YTiCo2 (P4/mmm)
functional: DFT-r2SCAN
real permittivity ε′ at 633 nm: 8.0
imaginary dielectric function ε2(633 nm): 23

Sc₄C₂ON (I4̄m2, tetragonal)
functional: DFT-r2SCAN
real permittivity ε′ at 633 nm: 3.0
imaginary dielectric function ε2(633 nm): 6.6